DFT results

hafnium silicide (Hf3Si2) (P4/mbm, #127)
functional: PET-OMat-S (machine-learned potential)
unit cell volume (10 atoms): 181.0 Å³

Ti2Pt3S5Se5 (P3m1)
functional: r²SCAN+D3(BJ)
cell volume: 305.8 Å³
number of atoms in the cell: 15
volume per atom: 20.39 Å³

Si3N (P6322, #182)
functional: DFT-PBEsol
volume of the unit cell (8 atoms): 97.14 Å³

zirconium nickel copper silicide (ZrNiCuSi2) (I-4m2, #119)
functional: DFT-r2SCAN
volume of the conventional unit cell (10 atoms): 138.6 Å³
volume per atom: 13.86 Å³

platinum bismuth selenide (PtBi2Se) (R-3m, #166)
functional: SevenNet-0 (machine-learned potential)
remark: doubtful: it relaxed to a cell whose proportions differ from the given one's by over 8%
unit-cell volume (hexagonal axes, Z = 3): 316.5 Å³

low-temperature triclinic IrTe2
functional: DFT-r2SCAN
unit cell volume (Z = 5): 376.7 Å³

Er2CuGe4O12 (P-1, #2)
functional: DFT-r2SCAN
unit cell volume: 246.8 Å³
number of formula units Z: 1

NaGeNO (Pmmn, #59)
functional: DFT-r2SCAN
conventional cell volume: 81.53 Å³
number of formula units Z: 2
volume per atom: 10.19 Å³

LuScAsTe (R3m, #160)
functional: OFR2
conventional cell volume (hexagonal axes, Z = 3): 281.7 Å³

yttrium gold selenide (YAuSe2) (R-3m, #166)
functional: MACE-MPA-0 (machine-learned potential)
volume of the unit cell (hexagonal axes, 12 atoms): 376.4 Å³

Ca2WTeO8 (I-4, #82)
functional: DFT-PBEsol
unit cell volume: 309.1 Å³
number of formula units Z: 2
volume per atom: 12.88 Å³

α-Li3N
functional: vdW-DF2
volume of the conventional unit cell: 44.68 Å³
number of formula units Z: 1

intermetallic Ti3Mo (P4/nmm, #129)
functional: HSE12+SOC
cell volume V: 134.5 Å³
number of formula units Z: 2

YSeH (P-6m2, #187)
functional: PET-OMAD-S+D3(BJ) (machine-learned potential)
conventional cell volume (Z = 1): 46.16 Å³

hafnium zirconium iridium antimonide (HfZr3Ir4Sb4) (P-42m, #111)
functional: DFT-r2SCAN
cell volume: 259.0 Å³
number of formula units Z: 1

Cd4CrPaO8 (R3m)
functional: r²SCAN+U
cell volume (hexagonal axes): 589.3 Å³
number of formula units Z: 3